## NiAs-type BaO in P63/mmc, -2.4% uniaxial strain along [1-100]
r2SCAN meta-GGA results
mean strain normal to the load axis: 0.804 %

## SnGe in P-6m2, no. 187, -1% strain applied along the [0001] axis
r2SCAN meta-GGA results
mean strain normal to the load axis: 0.153 %

## Hf2Ni2AlAs in I-42d, no. 122, -1% strain applied along the [001] axis
HSE06 hybrid DFT results
mean strain normal to the load axis: 0.259 %

## In2BP3 in I-4m2, no. 119, +1.5% strain applied along the [001] axis
r2SCAN meta-GGA results
mean strain normal to the load axis: -0.503 %